DFT results

[SevenNet-0 (machine-learned potential)] Fe2PdPtTe8 (space group C2/m): unit cell volume = 586.7 Å³, number of formula units Z = 2
[r2SCAN] cubic ZnPt₃O₄ (space group P4̄3n): unit cell volume = 188.5 Å³, number of formula units Z = 2
[PET-OMat-S (machine-learned potential)] rhombohedral KNCO (space group R3m): unit cell volume (hexagonal axes, Z = 3) = 252.3 Å³
[HSE06] hexagonal TaSe₂ (space group P6₃/mmc): unit cell volume = 157.9 Å³, number of atoms in the cell = 6, volume per atom = 26.32 Å³
[r2SCAN] rhombohedral Cr₂MoFe (space group R3̄m) (remark: doubtful): unit cell volume (hexagonal axes, 12 atoms) = 151.3 Å³
[PET-OMat-S+D3(BJ) (machine-learned potential)] chalcopyrite CuGaS₂ (space group I4̄2d): unit cell volume = 294.4 Å³, number of atoms in the cell = 16
[r2SCAN] hexagonal CaAlSi (space group P6₃/mmc): unit cell volume = 133.9 Å³, number of atoms in the cell = 6, volume per atom = 22.32 Å³
[r2SCAN] tetragonal NaBaInSb₂ (space group I4̄m2): unit cell volume = 322.9 Å³, number of formula units Z = 2, volume per atom = 32.29 Å³
[r2SCAN] hexagonal Hf₄B₂Te (space group P6₃/mmc): unit cell volume = 257.5 Å³, number of atoms in the cell = 14
[r2SCAN+rVV10] monoclinic Cs₂Sn₂S₅ (space group C2/c): unit cell volume (72 atoms) = 2421 Å³
[PBE] rhombohedral SbCoO₃ (space group R3): unit cell volume (hexagonal axes) = 364.3 Å³, number of formula units Z = 6
[r2SCAN] BaMnOsO6 (space group P312): unit cell volume = 129.9 Å³, number of formula units Z = 1
[r2SCAN] orthorhombic LiMgIn₂ (space group Pmm2): unit cell volume (4 atoms) = 85.48 Å³
[PBE] CuBeS2 (space group I-42d): unit cell volume (16 atoms) = 257.4 Å³, volume per atom = 16.09 Å³
[MS2] orthorhombic CaMgAsBr (space group Pmm2): unit cell volume = 130.7 Å³, number of formula units Z = 1
[r2SCAN] KTiF2BrCl (space group I4/mmm): unit cell volume = 529.2 Å³, number of formula units Z = 4
[PBE+D3] tetragonal Cs₂BaPbI₆ (space group P4/mmm): unit cell volume = 553.5 Å³, number of formula units Z = 1
[r2SCAN+rVV10] orthorhombic Rh₃SbTe₅ (space group Pnma): unit cell volume = 854.6 Å³, number of atoms in the cell = 36
[r2SCAN] δ′-NbN (space group P6₃/mmc): unit cell volume (Z = 2) = 42.64 Å³
[r2SCAN+rVV10] trigonal ZnGeTeO₆ (space group P312): unit cell volume (Z = 1) = 95.94 Å³, volume per atom = 10.66 Å³
[PBEsol] rhombohedral BaSbO₃ (space group R3): unit cell volume (hexagonal axes, 30 atoms) = 506.8 Å³, volume per atom = 16.89 Å³
[r2SCAN] MgZn2Te3 (space group Imm2): unit cell volume (12 atoms) = 363.2 Å³
[r2SCAN] monoclinic TiAu₆In (space group C2/m): unit cell volume = 282.9 Å³, number of atoms in the cell = 16
[r2SCAN] tetragonal Y₃Zn₂Ga (space group P4/mmm): unit cell volume = 136.2 Å³, number of atoms in the cell = 6
[PET-OMat-S (machine-learned potential)] trigonal SrLaZn₂Si₂ (space group P3̄m1): unit cell volume = 140.7 Å³, number of atoms in the cell = 6
[TM] tetragonal VMo₅Sn₂ (space group P4̄m2): unit cell volume (Z = 1) = 129.5 Å³
[LDA] rhombohedral In₄NAs₂Sb (space group R3m): unit cell volume (hexagonal axes, Z = 3) = 616.2 Å³
[r2SCAN+rVV10] tetragonal Th₂Ge₂Te (space group I4/mmm): unit cell volume (20 atoms) = 571.6 Å³
[PBE+D3] CsKAgSbCl6 (space group F-43m): unit cell volume = 1218 Å³, number of atoms in the cell = 40, volume per atom = 30.45 Å³
[PET-OMat-S (machine-learned potential)] 211 MAX phase Nb₂AlC: unit cell volume (8 atoms) = 118.5 Å³
[MACE-MPA-0 (a learned potential that was trained on PBE), at its own relaxed structure and not DFT's] MoPt2-type VPt2 (space group Immm): unit cell volume = 88.20 Å³, number of atoms in the cell = 6
[SevenNet-0+D3(BJ) (machine-learned potential)] orthorhombic Rb₄Li₂BiSb (space group Amm2): unit cell volume = 626.8 Å³, number of atoms in the cell = 16